r2SCAN meta-GGA run on Al3V2 in C2/m, No. 12 finished: volume = 14.3 Å³ per atom
r2SCAN+rVV10 run on In2BaTe4 in Cccm, No. 66 finished: volume = 37.8 Å³ per atom